Calculated properties

| compound | symmetry | method | shortest distance from Rh to another atom [Å] |
|---|---|---|---|
| monoclinic TaRh | P2/m | GGA-PBEsol | 2.724 |